DFT results

1. Hg2ZnO3 (Cmc21): DFT (r2SCAN) field gradient Vzz (Zn) -0.73 ×10²¹ V/m², field gradient's asymmetry (Zn) 0.99, quadrupole coupling size (Zn) 2.15 MHz, highest NQR line (Zn) 0.569 MHz
2. triclinic C₁₂H₁₄N₂O₁₀U (P1̄, triclinic): r²SCAN+rVV10 field gradient Vzz (U) 98.1 ×10²¹ V/m², field gradient's asymmetry (U) 0.04
3. monoclinic AsBa₂Sb (Cm, monoclinic): r²SCAN+rVV10 field gradient Vzz (Sb) 44.0 ×10²¹ V/m², field gradient's asymmetry (Sb) 0.01, quadrupole coupling size (Sb) 577 MHz, highest NQR line (Sb) 173 MHz, field gradient Vzz (As) 28.1 ×10²¹ V/m², field gradient's asymmetry (As) 0.01
4. Hf6Zr2N (Fm-3m): DFT (r2SCAN) field gradient Vzz (Hf) -12.2 ×10²¹ V/m², field gradient's asymmetry (Hf) 0.00, quadrupole coupling size (Hf) 994 MHz, highest NQR line (Hf) 213 MHz, field gradient Vzz (Zr) 0.00 ×10²¹ V/m², field gradient Vzz (N) 0.00 ×10²¹ V/m²
5. Y2HfPt3Si4 (P-4m2): DFT (r2SCAN) field gradient Vzz (Y) 2.92 ×10²¹ V/m², field gradient's asymmetry (Y) 0.84, field gradient's asymmetry (Hf) 0.00
6. La3Zn2Al7 (R-3m): DFT (r2SCAN) field gradient Vzz (Zn) -2.69 ×10²¹ V/m², field gradient's asymmetry (Zn) 0.00, quadrupole coupling size (Zn) 7.94 MHz, highest NQR line (Zn) 2.38 MHz
7. triclinic FeO₆SbSr₂ (P1̄, triclinic): r²SCAN+U field gradient Vzz (Sr) -2.44 ×10²¹ V/m², field gradient's asymmetry (Sr) 0.46, quadrupole coupling size (Sr) 18.0 MHz, highest NQR line (Sr) 2.95 MHz, field gradient Vzz (Fe) 0.37 ×10²¹ V/m², field gradient's asymmetry (Fe) 0.29
8. tetragonal Cu₂PtZn₄ (I4/mmm, tetragonal): DFT (r2SCAN) field gradient Vzz (Cu) -5.41 ×10²¹ V/m², field gradient's asymmetry (Cu) 0.67, quadrupole coupling size (Cu) 28.8 MHz, highest NQR line (Cu) 15.4 MHz, field gradient Vzz (Zn) -7.89 ×10²¹ V/m², field gradient's asymmetry (Zn) 0.97
9. tetragonal BaK₂O₄Rh (I4̄m2, tetragonal): DFT (r2SCAN) field gradient Vzz (Ba) -1.67 ×10²¹ V/m², field gradient's asymmetry (Ba) 0.00, quadrupole coupling size (Ba) 9.54 MHz, highest NQR line (Ba) 4.77 MHz, field gradient Vzz (Rh) 13.0 ×10²¹ V/m², field gradient's asymmetry (Rh) 0.00
10. trigonal Ba₂Cd₂O₂STe (P3m1, trigonal): r²SCAN+rVV10 field gradient Vzz (Te) -0.90 ×10²¹ V/m², field gradient's asymmetry (Te) 0.00, field gradient Vzz (S) -7.37 ×10²¹ V/m², field gradient's asymmetry (S) 0.00, quadrupole coupling size (S) 12.4 MHz, highest NQR line (S) 6.19 MHz
11. hexagonal CaRh₃Sn₂ (P6mm, hexagonal): DFT (r2SCAN) field gradient Vzz (Ca) 5.07 ×10²¹ V/m², field gradient's asymmetry (Ca) 0.00, quadrupole coupling size (Ca) 5.00 MHz, highest NQR line (Ca) 1.07 MHz, field gradient Vzz (Rh) 4.72 ×10²¹ V/m², field gradient's asymmetry (Rh) 0.66
12. triclinic CuNi₈Pd₂ (P1̄, triclinic): DFT (r2SCAN) field gradient Vzz (Pd) -1.36 ×10²¹ V/m², field gradient's asymmetry (Pd) 0.58, quadrupole coupling size (Pd) 21.7 MHz, highest NQR line (Pd) 6.17 MHz, field gradient Vzz (Cu) -1.09 ×10²¹ V/m², field gradient's asymmetry (Cu) 0.22
13. trigonal Cl₆KLiPb (P312, trigonal): r²SCAN+rVV10 field gradient Vzz (K) -0.75 ×10²¹ V/m², field gradient's asymmetry (K) 0.00, quadrupole coupling size (K) 1.09 MHz, highest NQR line (K) 0.544 MHz, field gradient Vzz (Li) 0.00 ×10²¹ V/m², field gradient Vzz (Pb) -0.38 ×10²¹ V/m²
14. monoclinic IrPSe (P2₁/c, monoclinic): DFT (r2SCAN) field gradient Vzz (P) 10.4 ×10²¹ V/m², field gradient's asymmetry (P) 0.03, field gradient Vzz (Se) 14.8 ×10²¹ V/m², field gradient's asymmetry (Se) 0.55
15. tetragonal AlFe₂ (I4/mmm, tetragonal): DFT (r2SCAN) field gradient Vzz (Fe) 0.54 ×10²¹ V/m², field gradient's asymmetry (Fe) 0.00, field gradient Vzz (Al) -1.14 ×10²¹ V/m², field gradient's asymmetry (Al) 0.00, quadrupole coupling size (Al) 4.04 MHz, highest NQR line (Al) 1.21 MHz
16. tetragonal Al₄InPd₅ (P4/mmm, tetragonal): DFT (r2SCAN) field gradient Vzz (In) -3.81 ×10²¹ V/m², field gradient's asymmetry (In) 0.00, quadrupole coupling size (In) 71.2 MHz, highest NQR line (In) 11.9 MHz
17. B20 rhodium silicide: DFT (r2SCAN) field gradient Vzz (Rh) 2.27 ×10²¹ V/m², field gradient's asymmetry (Rh) 0.00, field gradient Vzz (Si) -1.29 ×10²¹ V/m², field gradient's asymmetry (Si) 0.00
18. rhombohedral F₁₈KNb₆Y (R3, rhombohedral): DFT (r2SCAN) field gradient Vzz (K) -0.175 ×10²¹ V/m², field gradient's asymmetry (K) 0.00, quadrupole coupling size (K) 0.256 MHz, highest NQR line (K) 0.128 MHz, field gradient Vzz (Y) -1.99 ×10²¹ V/m², field gradient's asymmetry (Y) 0.00
19. tetragonal Au₄BaCa₄ (P4₂/n, tetragonal): DFT (r2SCAN) field gradient Vzz (Ba) 9.27 ×10²¹ V/m², field gradient's asymmetry (Ba) 0.00, quadrupole coupling size (Ba) 52.9 MHz, highest NQR line (Ba) 26.4 MHz, field gradient Vzz (Ca) -1.64 ×10²¹ V/m², field gradient's asymmetry (Ca) 0.77
20. tetragonal BClH₄Na₂O₄ (P4/nmm, tetragonal): DFT (r2SCAN) field gradient Vzz (O) 12.3 ×10²¹ V/m², field gradient's asymmetry (O) 0.82, quadrupole coupling size (O) 7.63 MHz, highest NQR line (O) 2.08 MHz, field gradient Vzz (Cl) 1.14 ×10²¹ V/m², field gradient's asymmetry (Cl) 0.00
21. monoclinic IrO₆Sr₂Zr (P2₁/c, monoclinic): DFT (r2SCAN) field gradient Vzz (Sr) -3.28 ×10²¹ V/m², field gradient's asymmetry (Sr) 0.68, quadrupole coupling size (Sr) 24.2 MHz, highest NQR line (Sr) 3.87 MHz, field gradient Vzz (Zr) 0.53 ×10²¹ V/m², field gradient's asymmetry (Zr) 0.68
22. monoclinic In₃N₃Ti₂Zr₄ (C2/c, monoclinic): DFT (r2SCAN) field gradient Vzz (Ti) 1.55 ×10²¹ V/m², field gradient's asymmetry (Ti) 0.38, quadrupole coupling size (Ti) 9.25 MHz, highest NQR line (Ti) 1.95 MHz
23. Mg2Ru5AlP2 (P4/mbm): DFT (r2SCAN) field gradient Vzz (Mg) 0.56 ×10²¹ V/m², field gradient's asymmetry (Mg) 0.18, quadrupole coupling size (Mg) 2.67 MHz, highest NQR line (Mg) 0.797 MHz, field gradient Vzz (Al) 1.12 ×10²¹ V/m², field gradient's asymmetry (Al) 0.00
24. orthorhombic Ag₃CsPr₂Te₅ (Cmcm, orthorhombic): r²SCAN+rVV10 field gradient Vzz (Cs) 3.56 ×10²¹ V/m², field gradient's asymmetry (Cs) 0.85, quadrupole coupling size (Cs) 0.296 MHz, highest NQR line (Cs) 0.058 MHz
25. monoclinic CdCe₂Rb₂Se₆ (C2/m, monoclinic): r²SCAN+rVV10 field gradient Vzz (Rb) -4.78 ×10²¹ V/m², field gradient's asymmetry (Rb) 0.16, quadrupole coupling size (Rb) 15.4 MHz, highest NQR line (Rb) 7.75 MHz, field gradient Vzz (Ce) 3.87 ×10²¹ V/m², field gradient's asymmetry (Ce) 0.15
26. cubic As₈Ga₇In (F4̄3m, cubic): DFT (r2SCAN) field gradient Vzz (In) 0.00 ×10²¹ V/m²
27. MgPdAg2 (P4/mmm): DFT (r2SCAN) field gradient Vzz (Mg) 0.69 ×10²¹ V/m², field gradient's asymmetry (Mg) 0.00, quadrupole coupling size (Mg) 3.30 MHz, highest NQR line (Mg) 0.989 MHz, field gradient Vzz (Pd) -4.87 ×10²¹ V/m², field gradient's asymmetry (Pd) 0.00
28. C13H14BrNO (P21): r²SCAN+rVV10 field gradient Vzz (O) -13.8 ×10²¹ V/m², field gradient's asymmetry (O) 0.25, quadrupole coupling size (O) 8.54 MHz, highest NQR line (O) 2.53 MHz, field gradient Vzz (N) -7.69 ×10²¹ V/m², field gradient's asymmetry (N) 0.13
29. monoclinic C₅H₅BO₄ (P2₁/c, monoclinic): r²SCAN+rVV10 field gradient Vzz (B) 2.82 ×10²¹ V/m², field gradient's asymmetry (B) 0.21, quadrupole coupling size (B) 2.77 MHz, highest NQR line (B) 1.40 MHz
30. monoclinic Br₆CeNaTl₂ (P2₁/c, monoclinic): r²SCAN+U field gradient Vzz (Na) 0.152 ×10²¹ V/m², field gradient's asymmetry (Na) 0.58, quadrupole coupling size (Na) 0.383 MHz, highest NQR line (Na) 0.202 MHz, field gradient Vzz (Tl) -4.22 ×10²¹ V/m², field gradient's asymmetry (Tl) 0.78
31. hexagonal Al₁₄Co₃Y₂ (P6₃/mmc, hexagonal): DFT (r2SCAN) field gradient Vzz (Co) 1.13 ×10²¹ V/m², field gradient's asymmetry (Co) 0.43, quadrupole coupling size (Co) 11.5 MHz, highest NQR line (Co) 2.42 MHz
32. NbFeRhPt (Pmmm): DFT (r2SCAN) field gradient Vzz (Rh) -4.02 ×10²¹ V/m², field gradient's asymmetry (Rh) 0.43